Simulation summary

Within PBEsol+SOC, Pd2Sn (space group Pnma) is found to have a phonon energy below which half of the resistivity at 77 K lies of 8.7 meV.
NiRu2Al3 (space group Cmmm) was studied in r2SCAN meta-GGA, where its permittivity at 633 nm (ε1) equals -1.1 and its permittivity at 633 nm (ε2) equals 14.
Within r2SCAN+SOC, RaMg2OsH8 (space group P42/mmc) is found to have a r2SCAN gap with the coupling of 2.35 eV.
Within r2SCAN+rVV10, RbLiSe (space group P4/nmm) (remark: without LO-TO splitting) is found to have a top optical phonon of 362 cm-1.